First-principles data

Task: estimate the r²SCAN result for SrIr2Zn2 [I4/mmm].
Answer: ΔE_hull 67 meV per atom, cohesive energy 4.11 eV atom⁻¹, density of states at the Fermi level 0.22 per eV per atom, unenhanced Sommerfeld coefficient γ 2.55 mJ/(mol K²), crystallographic density D_x 10.47 g/cm^3 and DFT+SOC formation energy -0.300 eV atom⁻¹

Q: What does r2SCAN+U give for Ba₂BiCu₄O₈ [Cmmm]?
A: The ΔE_hull is 59 meV per atom, the density of states at the Fermi level is 0.16 per eV per atom, the unenhanced Sommerfeld coefficient γ is 5.5 mJ/(mol K²), the crystallographic density D_x is 6.91 g/cm^3 and the DFT+SOC formation energy is -1.437 eV atom⁻¹.